DFT results

compound	symmetry	method	electronic DOS at the Fermi energy [per eV per atom]
Y4GaS3	I4/mmm, tetragonal	r²SCAN	0.23
Ca2RuCu3Ga4	P-4m2	r²SCAN	0.37
Rh3CuAl4	Pmmm, orthorhombic	r²SCAN	0.38
In2AmTe4	Cccm, orthorhombic	r2SCAN+rVV10	0.077
V3Ru	Immm, orthorhombic	r²SCAN	0.62
YAu2Si	Pnma, orthorhombic	r²SCAN	0.30
Fe5RhIr2	I4/mmm, tetragonal	r²SCAN	0.29
Sc3NiPd2Ga3	P-62m, hexagonal	r²SCAN	0.87